Computed values

TmNi4P2 (space group P42/mnm) by r²SCAN (remark: 4f moments left out) → magnetic moment 0.00 μB/formula unit
cubic ZnAgCr4Te8 (space group F-43m) by r²SCAN (remark: another spin order may be lower) → total spin moment 11.56 μB per formula unit